Simulation summary

compound & space group & method & result \\
\hline
Sc2RuCu2 & I4/mmm & PET-OMat-S (machine-learned potential) & conventional cell volume 157.8 Å³; number of formula units Z 2 \\
Ca$_{5}$Sn$_{2}$As$_{6}$ & Pbam & r2SCAN+rVV10 & conventional cell volume 663.0 Å³; number of formula units Z 2 \\
InGa$_{4}$Sb$_{5}$ & R3m & r2SCAN & cell volume V (hexagonal axes) 904.6 Å³; number of formula units Z 3 \\
InScO$_{3}$ & C2/m & PBEsol & cell volume 252.0 Å³; number of atoms in the cell 20 \\
SnPb$_{4}$Ge$_{5}$ & R3m & LDA & volume of the conventional unit cell (hexagonal axes) 867.3 Å³; number of formula units Z 3; volume per atom 28.91 Å³ \\
B2 HfCo & Pm-3m & PBEsol & cell volume V 30.47 Å³; number of atoms in the cell 2; volume per atom 15.23 Å³ \\
Zr$_{3}$Pd$_{4}$Bi$_{2}$As$_{2}$ & I-42m & HSE06 & conventional cell volume (22 atoms) 483.5 Å³; volume per atom 21.98 Å³ \\
Na2SrBe2F8 & R-3m & r2SCAN & cell volume V (hexagonal axes) 443.8 Å³; number of formula units Z 3 \\
TlSe-type thallium indium ditelluride & - & r2SCAN & unit cell volume (16 atoms) 545.6 Å³; volume per atom 34.10 Å³ \\
LaCu$_{2}$Ag$_{3}$H$_{2}$ & Cmmm & r2SCAN & unit cell volume (Z = 2) 240.3 Å³ \\
BaMgVF6 & Pbcn & r2SCAN+U & cell volume V 974.2 Å³; number of formula units Z 8; volume per atom 13.53 Å³ \\
Fe2CoGa & F-43m & r2SCAN+D3 & volume of the conventional unit cell (Z = 4) 185.1 Å³ \\